Calculated properties

tetragonal MgAu5Ga intermetallic [P4/mmm, #123] was studied in r²SCAN (remark: metallic, and in good metals electrons carry most of the heat), where its bulk over shear modulus equals 5.04, its longitudinal sound speed equals 3.27 km/s, its transverse sound speed equals 1.29 km/s, its mean sound speed equals 1.47 km/s, its Debye temperature equals 167 K and its minimum lattice thermal conductivity equals 0.48 W/(m K).

Within HSE06, rhombohedral rubidium sodium protactinium selenide (Rb4NaPa3Se8) [R-3m, #166] is found to have a computed band gap of 0.17 eV.

tetragonal magnesium scandium sulfide (MgSc4S5) [I4/m, #87] was studied in r²SCAN, where its shear modulus equals 58.2 GPa, its Young's modulus equals 146 GPa, its Poisson ratio equals 0.26, its density equals 3.42 g/cm³, its hydrostatic bulk modulus equals 100 GPa and its universal anisotropy index equals 0.72.

Within r²SCAN, monoclinic TiPtGa intermetallic [Cm, #8] is found to have a nearest neighbours (Ti–Pt) of 2.52 Å and a nearest neighbours (Pt–Ga) of 2.55 Å.

orthorhombic B4CuO7 [Cmcm, #63] (at T = 300 K) was studied in r²SCAN, where its lattice thermal conductivity (a) equals 26 W/(m K), its lattice thermal conductivity (b) equals 28 W/(m K) and its lattice thermal conductivity (c) equals 36 W/(m K).

rhombohedral bismuth selenide (Bi3Se4) [R-3m, #166] was studied in PBEsol + spin-orbit coupling, where its resistivity at 300 K (a) equals 76 μΩ cm and its resistivity at 300 K (c) equals 140 μΩ cm.

Within PBEsol+U, the (10-10) surface of CmCl3 [P63/m] (19.1 Å film) (remark: doubtful: it includes the strain energy of another functional's geometry) is found to have a surface energy of 0.13 J/m².

orthorhombic Ti2Rh2Co3Ni intermetallic [Fmmm, #69] was studied in HISS, where its density of states within about 0.4 eV of the Fermi level equals 0.319 states/eV per atom.

rhombohedral BiFeO3 [R3c] (+6.75% shear strain between [1-100] and [0001]) was studied in r²SCAN, where its mean distance to the nearest neighbour equals 1.997 Å, its shortest distance from Fe to its first shell of neighbours equals 1.929 Å and its longest distance from Fe to its first shell of neighbours equals 2.243 Å.

Within r²SCAN, rhombohedral Al2As2CaO7 [R32, #155] is found to have an electron mass (in the ab plane) of 0.92 m_e and an electron mass (along c) of 34 m_e.

Within LDA, a (001) thin film of Fe4Zn3 intermetallic (t_film ≈ 10 Å, surface ∥ parent {100}_cubic, outermost Zn → Hg) is found to have a work function of 4.68 eV.

Cr4MoN3 [P63/mmc] was studied in PET-OMat-S (machine-learned potential) (remark: not the ground state), where its volume equals 10.0 Å³ per atom.

Within r2SCAN+U shifted to the HSE06 gap, Ca2Cr3O8 [P-1] is found to have a refractive index at long wavelengths of 2.27, an electronic permittivity of 5.16, a refractive index at 589 nm of 2.66, a birefringence at long wavelengths of 0.423, a birefringence at 589 nm of 1.000 and an onset of direct absorption at 1 per μm of 2.12 eV.

tetragonal barium platinum copper silicide (Ba2Pt3CuSi4) [P-4m2, #115] was studied in r²SCAN, where its elastic constant (C11) equals 167 GPa, its elastic constant (C12) equals 64.5 GPa, its elastic constant (C13) equals 67.4 GPa, its elastic constant (C33) equals 74.8 GPa, its elastic constant (C44) equals 52.5 GPa and its elastic constant (C66) equals 25.4 GPa.

monoclinic calcium tungsten arsenide (CaWAs3) [C2/m, #12] was studied in r²SCAN, where its formation energy equals -0.21 eV per atom.

Within r²SCAN, monoclinic barium nickel iron nitride (BaNi2Fe2N4) [P2, #3] is found to have a volume of 14.6 Å³ per atom.

Within r²SCAN, tetragonal silver zinc indium sulfide (AgZn2InS4) [I-4, #82] is found to have a volume of 21.8 Å³ per atom.

Within r2SCAN with HSE06 band edges, the H interstitial in monoclinic O5SiY2 [P21/c, #14] (optimal growth conditions for forming the defect) is found to have a formation energy with Fermi level in mid gap of 1.25 eV.

CrH2C4PO4 [Cmce] was studied in r2SCAN+rVV10, where its rms displacement at 298 K (O, a) equals 0.188 Å, its rms displacement at 298 K (O, b) equals 0.225 Å and its rms displacement at 298 K (O, c) equals 0.185 Å.

Within r²SCAN, PdGa2O3 [R3m] (remark: the magnetic order is undecided) is found to have a net magnetic moment of 0.00 μB per atom.

Within HSE06, tetragonal EuIO4Sb2 [P4/mmm, #123] (remark: doubtful) is found to have a computed band gap of 1.44 eV.

orthorhombic rhodium tin vanadium oxide (Rh4SnV3O16) [Pmm2, #25] was studied in r²SCAN (remark: the magnetic order is undecided), where its net magnetic moment equals 0.04 μB per atom.

Within r2SCAN+U+rVV10, orthorhombic manganese fluoride (MnF4) [Cmce, #64] is found to have a layer thickness between outermost nuclei of 2.95 Å, a layer spacing in the crystal of 4.72 Å and a shortest contact between layers of 2.85 Å.

the monoclinic Ba(BrO3)2·H2O(11-2) surface [C2/c, #15] was studied in r²SCAN, where its surface energy equals 0.28 J/m².

rhombohedral silver thorium bromide (Ag3ThBr8) [R-3m, #166] was studied in r2SCAN+rVV10, where its states at Fermi level with spin-orbit coupling equals 0.66 per eV per atom.

Within HSE06 + spin-orbit coupling, rhombohedral cadmium aluminum bismuth telluride (CdAlBiTe) [R3m, #160] is found to have a undoped Seebeck coefficient with scattering by density of states (300 K) of -174 μV/K, a undoped Seebeck coefficient with scattering by density of states (600 K) of -94 μV/K and a undoped Seebeck coefficient with scattering by density of states (900 K) of -67 μV/K.

monoclinic potassium strontium manganese bromide (KSr2MnBr8) [P2/m, #10] was studied in r2SCAN+U+rVV10 shifted to the HSE06 gap, where its computed onset above band gap equals 0.13 eV, its onset of direct absorption at 10 per μm equals 1.61 eV, its direct absorption at 589 nm equals 3.2 per μm and its efficiency of an ideal solar cell 0.5 μm thick by direct absorption equals 23.9 %.

rhombohedral ordered PbS0.8Te0.2 [R-3m, #166] (under biaxial strain of +2% in the (11-20) plane) was studied in r²SCAN, where its lowest optical phonon at the zone centre (negative if imaginary) equals -55.87 cm⁻¹.

Sb at the Te position in tetragonal barium telluride (BaTe2) [I4/mcm, #140] (optimal growth conditions for forming the defect) was studied in r2SCAN+rVV10 with HSE06 band edges, where its formation energy with Fermi level in mid gap equals 1.29 eV.

A 2D slab of trigonal ordered Ga0.5Al0.5Se0.5S0.5 [P-3m1, #164] (number of layers: 2) was studied in r2SCAN+D3(BJ), where its computed band gap equals 2.04 eV.

BaAgAsSe3 [C2/m] was studied in r2SCAN and r2SCAN+rVV10 (remark: has imaginary modes), where its electronic permittivity equals 7.67, its refractive index equals 2.77, its birefringence equals 0.263, its reflectance below the gap equals 0.220, its electronic polarisability equals 27.6 Å³ per formula unit and its highest polar longitudinal frequency equals 286 cm-1.

GeSi [P-6m2] was studied in HSE06, where its formation energy equals 0.03 eV per atom.